DFT results

Within r²SCAN, orthorhombic CaZn3In (Cmme) (remark: metallic, and in good metals electrons carry most of the heat) is found to have a longitudinal sound velocity of 4.04 km/s, a S-wave velocity V_S of 2.10 km/s, an average sound velocity of 2.35 km/s, a Debye temperature T_D of 256 K and a minimum lattice thermal conductivity of 0.61 W/(m·K).

rhombohedral Ni2RuIrAl4 (R-3m) was studied in r²SCAN (remark: metallic, and in good metals electrons carry most of the heat), where its longitudinal sound velocity equals 5.56 km/s and its minimum lattice thermal conductivity equals 1.1 W/(m·K).